First-principles data

With PET-OMAD-S (machine-learned potential), we obtain for antiperovskite Sc3InN (space group Pm-3m) a mean linear thermal expansion coefficient at 300 K of 8.968 10⁻⁶/K, a mean Grüneisen parameter at 300 K of 1.382, a heat capacity at constant pressure at 300 K of 110.20 J/(mol K) and an entropy at 298.15 K of 127.10 J/(mol K). With r²SCAN, we obtain for Fe2Co3Al (space group Cmmm) an energy above hull of 16 meV/atom, a cohesive energy of 4.84 eV/atom, a states at Fermi level of 0.17 per eV per atom, an unenhanced Sommerfeld coefficient of 2.46 mJ/(mol K²) and a density of 7.64 g/cm³. With r²SCAN, we obtain for cotunnite-type CaH2 (space group Pnma) a vibrational entropy (50 K) of 1.8 J/(mol K), a vibrational entropy (100 K) of 8.7 J/(mol K), a vibrational entropy (200 K) of 22.5 J/(mol K), a vibrational entropy (298 K) of 35.4 J/(mol K), a vibrational entropy (600 K) of 69.6 J/(mol K) and a vibrational entropy (1000 K) of 102.3 J/(mol K). Experimentally, CaH2 (Pnma) has a standard entropy of 42 J/(mol K) (orthorhombic, 298 K). Calculations on ZrO2 (space group P42/nmc) with a learned potential, harmonic, on a structure that the potential relaxed and DFT didn't yield a ratio of the lowest phonon gap's upper edge to its lower (1 if there is no gap) by a learned potential of 1.02, a zero-point energy by a learned potential of 70.8 meV per atom and a vibrational entropy at 298 K by a learned potential of 52.5 J/(mol K). Measurements on ZrO2 (baddeleyite, P21/c) find a standard entropy of 50.4 J/(mol K). With r²SCAN, we obtain for Cu-doped NiIn (Cu on 4/12 Ni sites) a volume change on forming from the elements of -6.26 %, a heat of formation of -0.1838 eV/atom and an energy above competing phases of 0.0020 eV/atom. Calculations on CuPtWO6 (space group Pc) with r²SCAN yield a vibrational entropy (50 K) of 9.9 J/(mol K), a vibrational entropy (100 K) of 38.7 J/(mol K), a vibrational entropy (200 K) of 106.2 J/(mol K), a vibrational entropy (298 K) of 165.6 J/(mol K), a vibrational entropy (600 K) of 297.9 J/(mol K) and a vibrational entropy (1000 K) of 405.9 J/(mol K). With r²SCAN, we obtain for Sc4BC4 (space group P4/mmm) an energy above hull of 59 meV/atom, a cohesive energy of 6.46 eV/atom, a states at Fermi level of 0.41 per eV per atom, an unenhanced Sommerfeld coefficient of 8.82 mJ/(mol K²) and a density of 3.55 g/cm³. With r²SCAN, we obtain for LaNi2SnP (space group P4/nmm) an energy above hull of 83 meV/atom, a cohesive energy of 4.75 eV/atom, a states at Fermi level of 0.58 per eV per atom, an unenhanced Sommerfeld coefficient of 6.85 mJ/(mol K²), a density of 7.45 g/cm³ and a formation energy with spin-orbit coupling of -0.777 eV/atom. Calculations on Ho2O2(CN2) (space group P-3m1) with r²SCAN yield a vibrational entropy (50 K) of 9.8 J/(mol K), a vibrational entropy (100 K) of 36.4 J/(mol K), a vibrational entropy (200 K) of 91.7 J/(mol K), a vibrational entropy (298 K) of 137.2 J/(mol K), a vibrational entropy (600 K) of 235.9 J/(mol K) and a vibrational entropy (1000 K) of 317.8 J/(mol K). Calculations on SrGeN2 (space group C2/c) with r²SCAN yield a vibrational entropy (50 K) of 6.8 J/(mol K), a vibrational entropy (100 K) of 23.2 J/(mol K), a vibrational entropy (200 K) of 56.4 J/(mol K), a vibrational entropy (298 K) of 84.0 J/(mol K), a vibrational entropy (600 K) of 143.6 J/(mol K) and a vibrational entropy (1000 K) of 192.0 J/(mol K). With PBEsol+DMFT, we obtain for H2V2O5 (space group C2/m) (-1.2% (001) biaxial strain) an electronic heat capacity coefficient γ of 45.459 mJ/(mol K²). With r²SCAN, we obtain for Zr3Ru2Au (space group P4/mmm) an energy above hull of 51 meV/atom, a cohesive energy of 6.14 eV/atom, a states at Fermi level of 0.60 per eV per atom, an unenhanced Sommerfeld coefficient of 8.46 mJ/(mol K²), a density of 10.22 g/cm³ and a formation energy with spin-orbit coupling of -0.640 eV/atom. With r²SCAN, we obtain for Zr2FePdSb2 (space group I-42d) an isochoric heat capacity (50 K) of 36.0 J/(mol K), an isochoric heat capacity (100 K) of 93.0 J/(mol K), an isochoric heat capacity (200 K) of 130.8 J/(mol K), an isochoric heat capacity (298 K) of 141.0 J/(mol K), an isochoric heat capacity (600 K) of 147.6 J/(mol K) and an isochoric heat capacity (1000 K) of 148.8 J/(mol K). With PBEsol+DMFT at 600 K with a fixed double counting, we obtain for V3ZnN (space group R-3m) (double counting: fixed, bands: pbesol, kelvin: 600) a magnetic ions' share of the states at the poorer edge of the gap by DMFT, taken as 0 if there is no gap or a wide band sets it of 0.00 % and an electronic heat capacity coefficient by DMFT of 31.0 mJ/(mol K²). Calculations on BaMg2As2 (space group Fddd) with PBEsol yield a lowest optical phonon at the zone centre (negative if imaginary) of 37.67 cm⁻¹, a mean linear thermal expansion coefficient at 300 K of 13.36 10⁻⁶/K, a mean Grüneisen parameter at 300 K of 1.293, a heat capacity at constant pressure at 300 K of 118.85 J/(mol K) and an entropy at 298.15 K of 183.50 J/(mol K). With r²SCAN, we obtain for Ga2V3O8 (space group Cmce) an energy above hull of 37 meV/atom, a cohesive energy of 5.67 eV/atom, a states at Fermi level of 0.17 per eV per atom, an unenhanced Sommerfeld coefficient of 5.1 mJ/(mol K²) and a density of 5.04 g/cm³.